DFT results

With r2SCAN meta-GGA, we obtain for Li2CrMoS4 (P2/c) a mean atomic volume of 16.0 Å³ per atom. With HSE06 hybrid DFT, we obtain for LiHgS (I4/mmm) a computed direct gap E_g^dir of 2.91 eV.